DFT results

Crystal & Space group & Theory & DOS near E$_F$ (about ±0.2 eV) [states/eV per atom] \\
\hline
tetragonal Zn$_4$Pt$_3$Rh & P4/mmm & PBEsol+SOC & 0.212 \\